DFT results

ReRuRhGe (space group F-43m) was studied in HSE12, where its unit cell volume (Z = 4) equals 223.6 Å³.

Within PET-MAD-S 1.6 (machine-learned potential), InSn₃ (space group Fm3̄m) is found to have a unit cell volume (Z = 4) of 424.8 Å³ and a volume per atom of 26.55 Å³.

Within r2SCAN+rVV10, WO₂F (space group Imma) is found to have a unit cell volume of 229.4 Å³ and a number of atoms in the cell of 16.

Within r2SCANh, KTiO(AsO4) (space group Pna21) is found to have a unit cell volume (64 atoms) of 925.4 Å³ and a volume per atom of 14.46 Å³.

C2H2NBr2 (space group P-1) was studied in r2SCAN+D4, where its unit cell volume (14 atoms) equals 232.4 Å³.

Within PET-OMat-S (machine-learned potential), Mg4AuCu2Al (space group C2/m) (remark: doubtful) is found to have a unit cell volume (Z = 2) of 272.5 Å³.

Within HSE06, B₄As₃P (space group Cm) is found to have a unit cell volume of 208.8 Å³ and a number of formula units Z of 2.

silicon(IV) selenide (SiSe₂) (space group P6₃/mmc) was studied in LDA, where its unit cell volume equals 115.8 Å³ and its number of atoms in the cell equals 6.

Within PET-OMat-S (machine-learned potential), W3Fe (space group R-3m) is found to have a unit cell volume (hexagonal axes, Z = 3) of 177.7 Å³ and a volume per atom of 14.80 Å³.

Within PET-MAD-S 1.6 (machine-learned potential), Y3Au2Zn (space group P4/mmm) is found to have a unit cell volume (6 atoms) of 138.2 Å³.

V₅InC₄ (space group R3̄m) was studied in r²SCAN, where its unit cell volume (hexagonal axes) equals 319.5 Å³, its number of atoms in the cell equals 30 and its volume per atom equals 10.65 Å³.

Within PBEsol, Zr₄RuAlC₂ (space group P6̄m2) is found to have a unit cell volume of 128.3 Å³ and a number of atoms in the cell of 8.

Within GFN1-xTB (tight binding), paraguanajuatite (dibismuth triselenide) is found to have a unit cell volume (hexagonal axes, Z = 3) of 385.1 Å³.

Within r2SCAN+rVV10, orthorhombic indium(II) sulfide (space group Pnnm) is found to have a unit cell volume of 189.4 Å³ and a number of formula units Z of 4.

Within r2SCAN+D4, Al6N4PAs (space group P3m1) is found to have a unit cell volume (Z = 1) of 160.9 Å³.

Within r²SCAN, niobium monoselenide (NbSe) (space group P6₃/mmc) is found to have a unit cell volume (Z = 2) of 71.33 Å³.